DFT results

compound  space group  functional  L*  a*  b* (CIELAB color)  C*ab
Pd-Cu-In compound Pd5Cu2In  I4/mmm, #139  r2SCAN meta-GGA  83  0.00  4  4
CaIrAs  I41md  r2SCAN meta-GGA  76  -3  0.00  3
Ca-Pd-Sn compound Ca3Pd2Sn7  Cmmm, #65  r2SCAN meta-GGA  79  2  1  3
holmium tungsten boride (Ho3WB7)  Cmcm, #63  r2SCAN meta-GGA  71  -1  1  1
Sr-Ca-Zn compound SrCaZn  P4/mmm, #123  r2SCAN meta-GGA  88  -3  15  16
cementite (Fe3C)  -  r2SCAN meta-GGA  81  0.00  4  4
RhCu3  Pm-3m  r2SCAN meta-GGA  82  1  5  5
barium palladium tantalum oxide (Ba2PdTaO6)  Fm-3m, #225  r2SCAN meta-GGA  46  -6  -4  7
YRhCuGe2  I-4m2  r2SCAN meta-GGA  70  2  3  4
La2MgGe2  P4/mbm  r2SCAN meta-GGA  77  -1  1  1
TaV2Ir  P42/mmc  r2SCAN meta-GGA  85  -1  2  3
Ni3Pt4Al  I4/mmm  r2SCAN meta-GGA  83  3  0.00  3
calcium germanide (CaGe2)  P-3m1, #164  r2SCAN meta-GGA  75  -1  -5  5
Sc-Pt-Zn compound Sc2PtZn  P4/mmm, #123  r2SCAN meta-GGA  75  4  12  13
La-Rh-Zn compound La2Rh2Zn  P4/mbm, #127  r2SCAN meta-GGA  80  -4  4  6
Sc-Ru-In compound Sc6RuIn2  P-62m, #189  r2SCAN meta-GGA  70  5  -1  5
CaRu2Ga2B  P4/mmm  r2SCAN meta-GGA  70  -1  2  2
Ca-Mg-Ag compound Ca3MgAg8  R3m, #160  r2SCAN meta-GGA  91  -2  14  15
hafnium rhodium germanide (Hf2RhGe2)  C2/m, #12  r2SCAN meta-GGA  77  -2  4  4
nickel aluminum germanide (Ni5Al2Ge)  I4/mmm, #139  r2SCAN meta-GGA  80  -3  12  12
Mg-Rh-Pd-Ag compound Mg4Rh2PdAg  R-3m, #166  r2SCAN meta-GGA  81  0.00  8  8
Sr-Ca-Rh-Zn compound SrCaRh2Zn  Imm2, #44  r2SCAN meta-GGA  75  0.00  5  5
magnesium rhodium palladium boride (MgRhPd2B)  P4/mmm, #123  r2SCAN meta-GGA  85  -3  3  4
Ni6GaGe  P4/mmm  r2SCAN meta-GGA  87  -3  7  7